Calculated properties

When BaTh2Se4S2 in Immm is calculated with r2SCAN+rVV10, the solar absorptance αs (flat surface) is 62 %, the −ε1/ε2 at 633 nm is 0.00 and the optical reflectivity at a wavelength of 633 nm is 39 %.